First-principles data

r2SCAN+rVV10 run on Ba4PdCuZn2 (space group P-6m2) (remark: metallic, and in good metals electrons carry most of the heat) finished: bulk over shear modulus = 3.28, longitudinal sound speed = 2.17 km/s, transverse sound speed = 1.01 km/s, mean sound speed = 1.14 km/s, Debye temperature = 102 K, minimum lattice thermal conductivity = 0.21 W/(m K)
r2SCAN run on tetragonal Pt5GeAs (space group P4/mmm, no. 123) (remark: metallic, and in good metals electrons carry most of the heat) finished: bulk over shear modulus = 10.4, longitudinal sound speed = 3.69 km/s, transverse sound speed = 1.08 km/s, mean sound speed = 1.23 km/s, Debye temperature = 145 K, minimum lattice thermal conductivity = 0.51 W/(m K)
r2SCAN run on rock-salt CdS (space group Fm-3m) finished: bulk over shear modulus = 2.13, longitudinal sound speed = 4.76 km/s, transverse sound speed = 2.56 km/s, mean sound speed = 2.86 km/s, Debye temperature = 312 K, minimum lattice thermal conductivity = 0.74 W/(m K); vs experimental value: CdS (P63mc): longitudinal speed of sound = 4.5 km/s (single crystal, 300 K, piezoelectrically active mode), Debye temperature = 215 K (from elastic constants, low-temperature limit, T = 0); CdS (wurtzite, P63mc): transverse speed of sound = 1.84 km/s
r2SCAN+rVV10 run on monoclinic SnZrS4 (space group C2/m, no. 12) finished: bulk over shear modulus = 1.66, longitudinal sound speed = 3.94 km/s, transverse sound speed = 2.28 km/s, mean sound speed = 2.53 km/s, Debye temperature = 264 K, minimum lattice thermal conductivity = 0.58 W/(m K)